First-principles data

Task: estimate the r2SCAN+rVV10 result for single-layer GaS/Ga(010).
Answer: rigid work of separation 0.222 J m⁻², height of the monolayer above the substrate surface 3.643 Å and contact work function 4.854 eV

Q: What does r2SCAN+rVV10 give for single-layer SnS/W(100) (remark: the sheet didn't stay whole)?
A: The rigid work of separation is 4.847 J m⁻², the contact work function is 4.204 eV and the vacuum level shift on adding the 2D layer is -0.016 eV.

Q: What does r2SCAN+rVV10 give for monolayer ZrS2 on Nb2CS2?
A: The rigid work of separation is 0.269 J m⁻², the height of the monolayer above the substrate surface is 3.35 Å, the contact work function is 5.75 eV and the vacuum level shift on adding the 2D layer is -0.00330 eV.

Q: What does r2SCAN+rVV10 give for single-layer MoSSe (Se side down)/VS2?
A: The rigid work of separation is 0.347 J m⁻², the height of the monolayer above the substrate surface is 3.25 Å, the contact work function is 5.69 eV and the vacuum level shift on adding the 2D layer is 0.373 eV.

Task: estimate the r2SCAN+rVV10 result for monolayer GaS on ZrSiS.
Answer: rigid work of separation 0.251 J m⁻², height of the monolayer above the substrate surface 3.36 Å, contact work function 4.82 eV and vacuum level shift on adding the 2D layer -0.0181 eV

Task: estimate the r2SCAN+rVV10 result for monolayer GeS on Pt(111) (remark: the sheet didn't stay whole).
Answer: rigid work of separation 2.47 J m⁻², height of the monolayer above the substrate surface 2.08 Å, contact work function 5.85 eV and vacuum level shift on adding the 2D layer -1.28 eV

Q: What does r2SCAN+rVV10 give for single-layer SnS2/Y(10-10) (remark: the sheet didn't stay whole)?
A: The rigid work of separation is 11.9 J m⁻², the height of the monolayer above the substrate surface is -0.967 Å, the contact work function is 3.43 eV and the vacuum level shift on adding the 2D layer is 1.57 eV.

Q: What does r2SCAN+rVV10 give for single-layer antimonene/Mo(110)?
A: The rigid work of separation is 1.79 J m⁻², the height of the monolayer above the substrate surface is 2.52 Å, the contact work function is 4.63 eV and the vacuum level shift on adding the 2D layer is -0.288 eV.